First-principles data

| formula | space group | system | theory | remark | result | measured |
|---|---|---|---|---|---|---|
| GaAl4N5 | Imm2 | - | DFT (PBEsol) | doubtful | harmonic mean of the directional hole effective masses 0.895 m_0 | - |
| Rb3NbO4 | I-42m | +1.5% biaxial strain in the (100) plane | SCAN | - | harmonic mean of the directional hole effective masses 4.128 m_0 | - |
| BaPbSe2 | R-3m | - | DFT (r2SCAN) | - | harmonic mean of the directional hole effective masses 0.402 m_0 | - |
| Cu4Mg2SiGeSe4S4 | Amm2 | - | DFT (LDA) | - | harmonic mean of the directional hole effective masses 0.395 m_0 | - |
| Cu2InAlTe4 | I-42m | - | DFT (r2SCAN) | - | harmonic mean of the directional hole effective masses 0.230 m_0; G_VRH 24.23 GPa; Hill-averaged Young's modulus 63.04 GPa; elastic tensor component C11 72.75 GPa; elastic tensor component C12 43.06 GPa; elastic tensor component C13 42.36 GPa | - |
| InGa4P5 | Imm2 | - | DFT (PBEsol) | - | harmonic mean of the directional hole effective masses 0.219 m_0; G_VRH 47.60 GPa; Hill-averaged Young's modulus 119.3 GPa; Γ-point frequency of the computational cell's topmost phonon branch 377.0 cm⁻¹; Hill-averaged Poisson ratio 0.253; Vickers hardness (empirical model) 7.188 GPa | - |
| SbNO | I2_12_12_1 | -3% uniaxial strain along [001] | DFT (r2SCAN) | - | harmonic mean of the directional hole effective masses 2.867 m_0; elastic strain energy 0.833 meV atom⁻¹; uniaxial stress (+ tensile, − compressive) -0.440 GPa | - |
| B7N5P2 | I-4m2 | - | DFT (r2SCAN) | doubtful | harmonic mean of the directional hole effective masses 0.411 m_0 | - |
| TlLaIn2Cl6 | R3 | - | AM05 | - | harmonic mean of the directional hole effective masses 2.148 m_0 | - |
| AuGaBrI3 | P1 | - | r²SCAN+D3(BJ) | doubtful | harmonic mean of the directional hole effective masses 1.959 m_0 | - |
| Pb2MnWO6 | P2_1/c | - | hybrid DFT (HSE06) | not the ground state; doubtful | harmonic mean of the directional hole effective masses 0.836 m_0 | - |
| Pd2PtCd2S8 | C2/m | - | DFT (PBEsol) | - | harmonic mean of the directional hole effective masses 1.041 m_0 | - |
| beta-BaHfP2O8 | - | - | DFT (r2SCAN) | doubtful | harmonic mean of the directional hole effective masses 2.745 m_0 | - |
| Zn5Hg3S8 | P3m1 | - | DFT (r2SCAN) | - | harmonic mean of the directional hole effective masses 0.471 m_0 | - |
| HfZr3SSe7 | P3m1 | - | r²SCAN+rVV10 | - | harmonic mean of the directional hole effective masses 0.291 m_0 | - |
| CSe2 | P4_2/mnm | - | LAK | doubtful | harmonic mean of the directional hole effective masses 0.872 m_0 | - |
| KLiAgVO4 | I-4 | - | DFT (r2SCAN) | - | harmonic mean of the directional hole effective masses 4.356 m_0; mixing energy relative to KAg2VO4 and KLi2VO4 in the I-42m structure -19.22 meV atom⁻¹ | - |
| Pb2SnI6 | C2/m | - | DFT (LDA) | - | harmonic mean of the directional hole effective masses 0.581 m_0; G_VRH 7.71 GPa; Hill-averaged Young's modulus 20.37 GPa; Hill-averaged Poisson ratio 0.322 | - |
| Mg2Cd2SSe3 | Cm | - | DFT (PBEsol) | - | harmonic mean of the directional hole effective masses 0.353 m_0 | - |
| CdMg7S5Se3 | P3m1 | - | DFT (r2SCAN) | - | harmonic mean of the directional hole effective masses 0.744 m_0 | - |
| GaAlTe3 | Cmc2_1 | - | HSE06+D3(BJ) | - | harmonic mean of the directional hole effective masses 0.458 m_0; Γ-point frequency of the computational cell's topmost phonon branch 303.5 cm⁻¹ | - |
| Bi2Se2ICl | P3m1 | 1 + 1 superlattice | GLLB-SC | - | harmonic mean of the directional hole effective masses 1.770 m_0 | - |
| rock salt ZnO | Fm-3m | -1.5% uniaxial strain along [111], other dimensions held | hybrid DFT (HSE06) | doubtful | harmonic mean of the directional hole effective masses 0.736 m_0 | unstrained ZnO (P63mc): hole mass = 0.59 m_e (overall value) |
| InPbCrF6 | P3 | - | TM | - | harmonic mean of the directional hole effective masses 2.592 m_0; maximum site-projected spin moment 2.807 μ_B | - |